Calculated properties

## MnFe4SiB2 [I4/mcm]
DFT (r2SCAN) results
Mn-projected mean phonon frequency: 272 cm^-1
Fe-projected mean phonon frequency: 229 cm^-1
Si-projected mean phonon frequency: 366 cm^-1
B-projected mean phonon frequency: 515 cm^-1

## AgCdGaTe3 [Cm]
HSEsol results
computed band gap E_g: 0.71 eV

## Ti3Au2In [P4/mmm]
DFT (r2SCAN) results
total DOS at the Fermi energy calculated with SOC: 0.69 per eV per atom

## NaTlF2 [P4/nmm]
r2SCAN+rVV10 results
distance between the nearest sodium and fluorine atoms: 2.13 Å
distance between the nearest thallium and fluorine atoms: 2.58 Å

## Ba3GaS4Br [Pnma], at 300 K
r2SCAN+rVV10 results
κ_L,a: 0.70 W m⁻¹ K⁻¹
b-direction phonon thermal conductivity k_ph: 0.89 W m⁻¹ K⁻¹
κ_L along c: 0.74 W m⁻¹ K⁻¹

## In0.1875Al0.8125As0.5625P0.4375/In0.1875Ga0.8125As on In0.1875Ga0.8125As(110)
HSE06 + SOC results
band offset CBM(In0.1875Ga0.8125As) − CBM(In0.1875Al0.8125As0.5625P0.4375): -0.404 eV
band offset VBM(In0.1875Al0.8125As0.5625P0.4375) − VBM(In0.1875Ga0.8125As): -0.584 eV
computed bandgap of In0.1875Al0.8125As0.5625P0.4375: 1.968 eV
computed bandgap of In0.1875Ga0.8125As: 0.980 eV

## BaSbAsO6 [P312]
DFT-LDA results
CBM effective mass: 0.42 m0

## tantalum monoboride/AlGaAs2 (110) contact
r2SCAN with HSE06 band edges results
remark: this method failed its lab check
n-type SBH: 0.80 eV
p-type SBH: 0.94 eV

## disilicon dinitride oxide (Si2N2O) [Cmc21], nitrogen–silicon divacancy (Va_N–Va_Si)
hybrid DFT (HSE06) results
remark: v_N–v_Si(-1) can rearrange into a lower defect; v_N–v_Si(-2) can rearrange into a lower defect; v_N–v_Si can rearrange into a lower defect
transition level ε(−/2−) measured from the VBM: 3.13 eV
transition level ε(−/2−) measured down from the CBM: 3.48 eV

## ZnScGaO4 [Imma], at 600 K
DFT (r2SCAN) results
lattice heat conductivity: 6.2 W m⁻¹ K⁻¹
k_L (no isotope scattering): 6.3 W m⁻¹ K⁻¹
κ_lat (grain size 100 nm): 4.2 W m⁻¹ K⁻¹
thermal diffusivity α (lattice only): 1.8 mm²/s
constant-volume heat capacity: 3.47 MJ/(m³ K)
specific-heat-weighted anharmonic phonon linewidth in percent of frequency: 5.1

## CrCo [Pmma], (001) surface, 17.2 Å film
PBEsol+DMFT results
largest screened d-shell local moment in the paramagnetic phase: 1.465 μB
instantaneous d-shell moment (maximum over sites): 2.591 μB
ratio of the quasiparticle effective mass to the band mass: 1.703

## In5As2Sb3 [Imm2]
PET-OMAD-S (machine-learned potential) results
θ_D from the mean sound velocity: 206.2 K

## TaCo2Au [P4/mmm]
DFT (r2SCAN) results
remark: The state that began with all its spins parallel has lost its moments, and lies 74 meV per spin above this order in r2SCAN, which is far less than parallel spins do in the model. So its spins don't follow the model, and none of these values can be relied on
Néel transition temperature: 431 K
T_MFA: 633 K
Curie–Weiss temperature: -622 K
spin-wave bandwidth: 697 meV
speed of the fastest magnons: 150 km s⁻¹

## CaY2Al6 [P6/mmm]
DFT (r2SCAN) results
PDOS(E_F) of calcium 3d orbitals per eV per atom of Ca: 0.46
PDOS(E_F) of yttrium 4d orbitals per eV per atom of Y: 0.64
PDOS(E_F) of aluminum 3p orbitals per eV per atom of Al: 0.23

## CoGeAs [P21/c]
PBEsol+DMFT at 600 K with a fixed double counting results
DMFT magnetic-ion character of the band-edge states (lesser of the two edge values, 0 if there is no gap or a broad band defines it): 0.00 %

## Ca3La2Pt4 [P21/c]
DFT (r2SCAN) results
computed E_g^SOC: 0.00 eV

## MgCo4P2 [P42/mnm]
DFT (r2SCAN) results
shear modulus: 77.5 GPa
Young's modulus E: 203 GPa
ν: 0.31
mass density: 6.51 g cm⁻³
B: 177 GPa
universal anisotropy index (5G_V/G_R + K_V/K_R − 6): 0.39

## Nb2(PO4)3 [Pbcn]
DFT (r2SCAN) results
D(E_F): 0.18 per eV per atom

## Ga0.8125Al0.1875N/In0.1875Al0.5Ga0.3125N, (0001) orientation, at the in-plane lattice constant of Ga0.8125Al0.1875N
HSE06 + SOC results
remark: this method failed a lab check: barrier for holes
band offset VBM(Al0.1875Ga0.8125N) − VBM(In0.1875Al0.5Ga0.3125N): -0.0290 eV

## AgHgCd35Te24Se12 [P-4m2], no spin
r2SCAN+rVV10 results
ΔE_f: -0.53 eV/atom

## tungstenite (tungsten disulfide) [P63/mmc], vacant sulfur site
r2SCAN+rVV10 with HSE06 band edges results
300 K emission peak width (FWHM) for capture of a VBM hole by the -1 charge state: 0.18 eV

## a-AlSiBON (28.9 at.% Al, 11.2 at.% Si, 3 at.% B, 29.5 at.% O and 27.3 at.% N)
r2SCAN+rVV10 results
remark: a learned potential made the glass
ρ: 2.968 g cm⁻³
elastic modulus: 174.532 GPa
average number of nearest neighbors per cation: 4.129
bond length (mean): 1.793 Å
formation energy relative to the pure elements: -2.137 eV/atom

## CaMnAl9 [P63/mmc]
DFT (r2SCAN) results
mean Bader atomic volume of calcium: 15.1 Å^3
mean Bader atomic volume of manganese: 30.9 Å^3
mean Bader atomic volume of aluminum: 16.7 Å^3

## Ga3B4N4P3 [R3m], at 3 GPa
rev-vdW-DF2 results
computed band gap E_g: 0.00 eV

## Cu3Al20Sb21 [P1]
hybrid DFT (HSE06) results
computed band gap E_g: 1.17 eV

## LiBaGa3N4 [P2/m]
hybrid DFT (HSE06) results
computed smallest direct gap: 2.38 eV

## Ca2PtIn [P4/mmm]
DFT (PBEsol) results
remark: doubtful
average v_F: 6.313 10⁵ m/s

## α-K2Hg3Sn2S8
r2SCANh results
computed smallest direct gap: 2.90 eV

## RbNbSe3 [Cmc21]
r2SCAN+rVV10 results
absorption cross section per unit volume of a small sphere in water from 400 to 700 nm: 14 μm²/μm³
absorption cross section per unit volume of a small sphere in water from 700 to 1350 nm: 2.8 μm²/μm³

## nickel (111)/calcium zirconate (001) (orthorhombic perovskite type) stack
r2SCAN+rVV10 results
interface spacing: 1.72 Å

## Ir3Si5 [P21/c], vacant iridium site, site 4e at 0.05 0.25 0.26, in the growth that favours it most
r2SCAN with HSE06 band edges results
remark: further charges may be stable
ΔH_f (E_F = E_VBM + E_g/2): 1.95 eV

## Na3BiCl6 [R-3]
r2SCAN+rVV10 results
m_h* (ab plane): 9.1 m0
c-axis hole effective mass: 2.2 m0